## NbS<sub>3</sub>-HP (P2<sub>1</sub>/m)
r2SCAN+rVV10 results
Wulff shape elongation: 2.2
particle flatness (Wulff model): 2.21
surface area fraction of the dominant form on the equilibrium crystal shape: 54 %
Wulff-shape surface energy Σγ_hkl A<sub>hkl</sub>/ΣA_hkl: 0.37 J m⁻²
energy of formation for a particle 5 nanometres in size: -0.900 eV/atom
degree of sphericity of the equilibrium crystal habit: 0.71